First-principles data

* cubic Cs2LiPuAt6 (space group Fm-3m): HSE calculated band gap 2.42 eV
* trigonal Y2Sc4S9 (space group P-3c1): HSE calculated band gap 2.86 eV
* triclinic silver(II) hexafluoroantimonate (space group P-1), +0.8% biaxial strain in the (001) plane: HSE06+D3(BJ) calculated band gap 0.00 eV
* Y4InN5 (space group P4/mmm): r²SCAN calculated band gap 0.67 eV
* La2Sn2O7 (space group Fd-3m), +0.75% shear strain between [001] and [110]: PBE0 calculated band gap 5.19 eV [experiment: unstrained La2Sn2O7 (pyrochlore, Fd-3m): band gap 4.3 eV]
* Zr8Au (space group I4/mmm), (001) surface, 6.3 Å film: HSE calculated band gap 0.00 eV
* tetragonal Cd4BeTe5 (space group I-4): GW (G0W0 from r2SCAN) calculated band gap 2.23 eV
* CsK2TlCl4 (space group P2/m), +0.8% biaxial strain in the (001) plane: HSE calculated band gap 5.10 eV
* Ta2MoO6 (space group P-31m): HSE calculated band gap 0.88 eV
* rhombohedral Zn2TeSe (space group R3m): r²SCAN calculated band gap 1.04 eV [experiment: ZnSe0.5Te0.5 (alloy, F-43m): band gap 2.3 eV]
* rhombohedral K2TlAsCl6 (space group R3), +1.6% biaxial strain in the (11-20) plane: r²SCAN calculated band gap 2.51 eV
* cubic BaCaRuInO6 (space group F-43m): SCAN (remark: not the ground state) calculated band gap 1.10 eV
* monoclinic Ag3TiF7 (space group Cm): HSE calculated band gap 4.01 eV
* monoclinic Li3LuAt6 (space group C2): r2SCAN+rVV10 calculated band gap 3.14 eV
* tetragonal LiPN2 (space group I-42d): r2SCANh calculated band gap 5.10 eV
* V2CN (space group P3m1): HSE calculated band gap 0.00 eV